Computed values

Compound & Symmetry & Case & Method & Remark & Result \\
\hline
Ag2ZnGeS4 & Pmn21 & - & DFT (r2SCAN) & - & vibrational free energy at 50 K 34 meV/atom; vibrational free energy at 100 K 29 meV/atom; vibrational free energy at 200 K 8 meV/atom; vibrational free energy at 298 K -23 meV/atom; vibrational free energy at 600 K -161 meV/atom; vibrational free energy at 1000 K -402 meV/atom \\
SrZn2Sb2 & P-3m1, no. 164 & Ho substitutional on Sr & hybrid DFT (HSE06) & 4f levels left out & trap level E_t − E_v (+/0) 0.38 eV; trap depth E_c − E_t (+/0) 0.00 eV \\
Tl2ThI2Br4 & C2/m, no. 12 & - & r2SCAN+rVV10 & - & unsigned quadrupole coupling constant (QCC) of Br 17.8 MHz; maximum bromine nuclear quadrupole resonance (NQR) frequency 9.37 MHz \\
MgTiO3 (0001) [R-3] on a BN (0001) [P6_3/mmc] substrate & - & - & r2SCAN+rVV10 & - & work of separation (WoS) 0.529 J/m^2; shortest interfacial contact distance 2.48 Å; interface dipole Δ 0.582 eV \\
LaScPd2 & P4/mmm, no. 123 & - & DFT (r2SCAN) & - & intensity reflection coefficient at 450 nm 48 %; intensity reflection coefficient at 550 nm 52 %; intensity reflection coefficient at 633 nm 55 %; intensity reflection coefficient at 650 nm 56 % \\
Fe6GaCd & P4/mmm, no. 123 & - & WC & - & N(E) within ~0.2 eV of E_F 0.660 states/eV per atom; spin polarization ratio near the Fermi energy -67.30 %; max. atomic spin moment m_s 2.611 μB \\
HfRuPdGa & I-4m2, no. 119 & neutral interstitial H atom, 32-atom cell & hybrid DFT (HSE06) & - & N(E) within ~0.4 eV of E_F 0.233 states/eV per atom \\
Pt5Zn & P4/mmm & - & optB88-vdW & - & N(E) within ~0.4 eV of E_F 1.067 states/eV per atom \\
BaSr4Au2O8 & I4/mmm, no. 139 & - & DFT (r2SCAN) & - & electron effective mass m* 0.56 m0 \\
Ca2SnGe2 & P4/mbm, no. 127 & - & DFT (r2SCAN) & - & T_c (μ* = 0.10) 2.3 K; T_c (μ* = 0.16) 0.87 K \\
alpha-GdB3O6 & - & - & DFT (r2SCAN) & without LO-TO splitting & maximum zone-center phonon frequency (no LO-TO splitting) 1440 cm⁻¹ \\
C7H11NOS & P-1, no. 2 & - & r2SCAN+rVV10 & - & NN H–N separation 1.03 Å; NN C–H separation 1.09 Å; NN C–O separation 1.24 Å; NN C–S separation 1.82 Å \\
RbLi2InBr5Cl & P1, no. 1 & - & DFT (r2SCAN) & without LO-TO splitting & maximum zone-center phonon frequency (no LO-TO splitting) 282 cm⁻¹ \\
RhBi3(101) surface & Pnma, no. 62 & terminated by Bi over Bi, Bi and Bi & r2SCAN+rVV10 & - & tensile surface stress τ averaged over in-plane directions 0.3 N/m \\
AgAlSe2 (101) [I-42d] on top of FeSi (100) [P2_13] & - & - & r2SCAN+rVV10 with HSE06 band edges & - & hole barrier from AgAlSe2 into FeSi -0.189 eV; electron barrier from FeSi into AgAlSe2 0.668 eV \\
SrCa8Pd6(11-20) surface & R-3, no. 148 & 8.6 Å film & SCAN+rVV10 & - & N(E) within ~0.2 eV of E_F 0.289 states/eV per atom \\
Mg2C & Fm-3m, no. 225 & - & vdW-DF-cx & without LO-TO splitting & maximum zone-center phonon frequency (no LO-TO splitting) 399 cm⁻¹ \\
KGd(CO3)2 & C2/c, no. 15 & - & hybrid DFT (HSE06) & - & calculated E_g^dir 6.15 eV \\
Ba2In5P5 & Pnma & O on P's site, site 4c at 0.38 0.25 0.51 & r2SCAN+rVV10 with HSE06 band edges & - & zero-phonon line for hole capture in charge state 0 0.54 eV; d_FC (hole capture, initial charge state 0) 0.16 eV; average vibrational quantum for hole capture by a center of charge 0 20 meV; lower limit of the Huang-Rhys parameter for hole capture at q = 0 8.1; classical hole capture barrier from the configuration coordinate diagram (initial charge 0) 0.23 eV; emission peak energy for radiative hole capture in charge state 0 0.38 eV \\
Mn2Fe3Zn & P4/mmm, no. 123 & - & DFT (r2SCAN) & - & bulk modulus B_0 120 GPa \\
VNiP & P-62m, no. 189 & - & DFT (r2SCAN) & - & Fermi-level DOS projected onto V 3d orbitals (per eV per V atom) 1.44; Fermi-level DOS projected onto Ni 3d orbitals (per eV per Ni atom) 0.49; Fermi-level DOS projected onto P 3p orbitals (per eV per P atom) 0.15 \\
TiSi2 (010) [Cmcm] on a TmOI (001) [P4/nmm] substrate & - & - & r2SCAN+rVV10 & this method failed a lab check: work of separation & work of separation (WoS) 0.49 J/m^2 \\
Al3BS6 & P21 & - & DFT (r2SCAN) & - & E_form -1.03 eV per atom \\
DyOsB2 & Pnma, no. 62 & 189Os Mössbauer effect & DFT (r2SCAN) & - & δ(Os) relative to the ¹⁸⁹Ir source -0.04 mm/s \\